Q: What does r²SCAN give for Ge3N4 (trigermanium tetranitride) in P-43m?
A: The mean linear thermal expansion at 300 K in the full quasi-harmonic approximation by r2SCAN is 2.9 10⁻⁶/K and the share of the positive part of the expansion at 300 K that modes with a negative Grüneisen parameter cancel, by r2SCAN is 6 %.